Computed values

DFT-r2SCAN run on Sc2Si4O11 [C222_1, #20] finished: static k value = 9.1
r2SCAN with spin–orbit coupling run on C2H3O7PU [P2_1/c, #14] finished: VB spin splitting = 0.00 meV, linear-in-k valence-band spin-splitting parameter = 0.00 eV Å, conduction-electron spin splitting = 0.00 meV, spin-splitting parameter α of the conduction band = 0.00 eV Å
DFT-r2SCAN run on SmAgPb [P6_3mc, #186] finished: ħω_p = 1.74 eV, RMS Fermi velocity = 4.81 ×10⁵ m/s, product of resistivity and mean free path = 91.2 ×10⁻¹⁶ Ω m², ω_p,min = 1.21 eV, largest principal plasma frequency = 1.95 eV, ρλ product along the best axis = 76.8 ×10⁻¹⁶ Ω m²
DFT-r2SCAN run on Ca3Cu2Sb3 [Cmcm] finished: free-carrier plasma energy without interband screening = 2.52 eV, minimum Drude plasma frequency over polarization directions = 2.25 eV, position of the lowest plasmon resonance = 13.33 eV, solar absorptivity of the opaque material = 60 %, visible light transmittance of a 10 nm film = 36 %, hyperbolic bandwidth = 0.00 eV
DFT-r2SCAN run on Sr4MgZn2 [R-3m, #166] finished: mean atomic volume = 35.6 A^3/atom
r2SCAN+rVV10 run on Cs2UTe3 [C2/m] finished: energy above hull (E_hull) = 31 meV/atom, cohesive energy E_c = 3.72 eV per atom, crystallographic density D_x = 5.62 g cm⁻³, heat of formation with spin-orbit effects included = -1.202 eV per atom
DFT-r2SCAN run on Cr4GeAsN2 [P-6m2] (remark: metallic, and in good metals electrons carry most of the heat) finished: K/G = 1.73, longitudinal elastic wave velocity (v_l) = 6.48 km s⁻¹, shear sound velocity = 3.70 km s⁻¹, average elastic wave velocity v_m = 4.11 km s⁻¹, Θ_D = 535 K, amorphous limit of the lattice thermal conductivity = 1.5 W/m-K
DFT (LDA) run on Ag2Zn3Al3 [R32] finished: mean atomic volume = 15.0 A^3/atom
MACE-MPA-0 (machine-learned potential) run on CsNaMgO2 [C2/c] finished: mean atomic volume = 17.5 A^3/atom
DFT-r2SCAN run on zinc-blende ZnS, vacancy-mediated chlorine diffusion on the sulfur sublattice, singly positive finished: 3D migration barrier = 2.66 eV
r2SCAN+rVV10 run on Bi(0001) [R-3m]/WSe2(0001) [P6_3/mmc] finished: d_min (film–substrate) = 3.52 Å, interface dipole potential = -0.13 eV
RS-DDH run on CsO4I [F-43m, #216] finished: calculated E_gap = 7.20 eV
r2SCAN+rVV10 shifted to the HSE06 gap run on CsAg2Sc3Se6 [C2/m, #12] finished: calculated E_onset − E_g = 0.52 eV, energy at which direct absorption first reaches 10 per micrometre = 2.68 eV, direct optical absorption coefficient α at λ = 589 nm = 0.18 per μm, ideal solar conversion efficiency of a 0.5 micron thick PV cell without phonon-assisted absorption = 13.1 %
DFT-r2SCAN run on TaFeGe [Pnma, #62] finished: magnitude of the Fe spin magnetic moment with spin-orbit coupling = 2.51 μB
HSE06+D3(BJ) run on La2YF3Br6 [C2/m, #12] finished: mean atomic volume = 29.1 A^3/atom
DFT-PBEsol run on scandium polonide [P6_3/mmc, #194] finished: crystallographic density D_x = 7.83 g cm⁻³, E_hull (compound itself excluded from the hull) = -14 meV/atom, total DOS at the Fermi energy = 0.84 per eV per atom